Calculated properties

- silver manganese chromium sulfide (Ag$_{2}$MnCr$_{2}$S$_{6}$) [C2/m]: TASK total magnetic moment per atom 0.82 Bohr magnetons per atom
- W$_{3}$SiN$_{5}$ [P-62m]: r2SCAN total magnetic moment per atom 0.00 Bohr magnetons per atom
- strontium nickel ruthenium oxide (SrNiRuO$_{6}$) [C2]: r²SCAN+U total magnetic moment per atom 0.22 Bohr magnetons per atom
- cobalt gallium tin antimonide (CoGaSn$_{2}$Sb$_{3}$) [R-3m]: r²SCAN+rVV10 (remark: the magnetic order is undecided) total magnetic moment per atom 0.03 Bohr magnetons per atom
- ReCoIn intermetallic [I4mm]: PBEsol+SOC total magnetic moment per atom 0.12 Bohr magnetons per atom
- cadmium oxide (CdO) [Fm-3m]: r2SCAN total magnetic moment per atom 0.00 Bohr magnetons per atom
- sodium cerium plutonium sulfide (NaCePu$_{2}$S$_{4}$) [P2/m]: r2SCAN total magnetic moment per atom 0.15 Bohr magnetons per atom
- IrCuGa2 [P4/mmm]: r2SCAN total magnetic moment per atom 0.00 Bohr magnetons per atom
- LaCo$_{2}$SbAs [P4/nmm]: r2SCAN total magnetic moment per atom 0.27 Bohr magnetons per atom
- SrEuTiO4 [I4mm]: r2SCAN total magnetic moment per atom 0.00 Bohr magnetons per atom
- NiMn2O6 [P-31m]: r²SCAN+U total magnetic moment per atom 0.22 Bohr magnetons per atom
- ordered CdTe$_{0.25}$Se$_{0.75}$ [R3m]: r²SCAN+rVV10 total magnetic moment per atom 0.00 Bohr magnetons per atom
- MnZn3Te4 [P-42m], +1.6% biaxial strain in the (110) plane, other dimensions held: HSE06 total magnetic moment per atom 0.00 Bohr magnetons per atom
- UIrB3 [P63/mmc]: r2SCAN total magnetic moment per atom 0.31 Bohr magnetons per atom
- Rb$_{2}$YTe$_{3}$O$_{12}$ [R-3m]: r2SCAN total magnetic moment per atom 0.06 Bohr magnetons per atom
- Eu(CH$_{3}$ON)$_{2}$(HCO$_{2}$)$_{3}$ [C2]: r2SCAN total magnetic moment per atom 0.24 Bohr magnetons per atom
- scandium chloride (Sc$_{7}$Cl$_{10}$) [C2/m]: r2SCAN total magnetic moment per atom 0.03 Bohr magnetons per atom
- mercury molybdenum oxide (Hg$_{3}$MoO$_{4}$) [C2/c]: r²SCAN+rVV10 total magnetic moment per atom 0.00 Bohr magnetons per atom
- cesium scandium uranium selenide (Cs$_{3}$ScU$_{2}$Se$_{6}$) [C2/m]: r²SCAN+rVV10 total magnetic moment per atom 0.50 Bohr magnetons per atom
- Co$_{3}$Cu$_{2}$ intermetallic [R-3m]: HSE06 total magnetic moment per atom 1.13 Bohr magnetons per atom
- Cd4PoTe3 [I-42m]: r²SCAN+rVV10 total magnetic moment per atom 0.00 Bohr magnetons per atom
- HfFe$_{2}$Al$_{10}$ intermetallic [Cmcm]: r2SCAN total magnetic moment per atom 0.00 Bohr magnetons per atom
- WFeRhPt [I-4m2]: r2SCAN total magnetic moment per atom 0.65 Bohr magnetons per atom
- CuVF4 [Cmmm]: r²SCAN+U (remark: the magnetic order is undecided) total magnetic moment per atom 0.33 Bohr magnetons per atom